CHGNet 0.3.0 (machine-learned potential) gives ScFeLa2O6 [R-3, no. 148] (remark: not the ground state) a volume of the unit cell (hexagonal axes, 30 atoms) of 389.5 Å³ and a volume per atom of 12.98 Å³.

B3PW91 predicts that ZrSr6O8 [Fm-3m, no. 225] has a volume of the unit cell of 1051 Å³, a number of formula units Z of 4 and a volume per atom of 17.52 Å³.

r²SCAN predicts that CoAg7 [Fm-3m] (remark: not the ground state) has a volume of the unit cell (32 atoms) of 535.8 Å³.

LDA predicts that InLa3S [Pm-3m, no. 221] has a volume of the unit cell of 156.6 Å³ and a number of atoms in the cell of 5.

r²SCAN+rVV10 gives C6H4Br2O [P21/c, no. 14] a volume of the unit cell (52 atoms) of 669.8 Å³.

r²SCAN gives ZnCo2Si [Cmmm, no. 65] a volume of the unit cell (8 atoms) of 86.48 Å³.

r²SCAN gives Al4Ni3Rh [P4/mmm, no. 123] a volume of the unit cell (8 atoms) of 97.31 Å³.

PET-OMat-S (machine-learned potential) gives Zr4AsP7 [Pm, no. 6] a volume of the unit cell (12 atoms) of 206.1 Å³ and a volume per atom of 17.17 Å³.

PET-OMat-S (machine-learned potential) gives IrNiBaSi2 [I-4m2, no. 119] a volume of the unit cell (Z = 2) of 203.0 Å³.

r²SCAN gives GaIn6Zn [Amm2, no. 38] a volume of the unit cell (16 atoms) of 383.8 Å³ and a volume per atom of 23.99 Å³.

r²SCAN+rVV10 gives SnTiTe [P4/nmm, no. 129] a volume of the unit cell of 133.7 Å³ and a number of formula units Z of 2.

rev-vdW-DF2 predicts that AlSe [C2/m, no. 12] (remark: doubtful: two programs disagree under rev-vdW-DF2) has a volume of the unit cell of 209.0 Å³, a number of atoms in the cell of 8 and a volume per atom of 26.12 Å³.